crystal & space group & method & remark & formation enthalpy [eV per atom] \\
\hline
tin nitride & Pnma, no. 62 & DFT (LDA) & doubtful: it includes the strain energy of another functional's geometry & -0.09 \\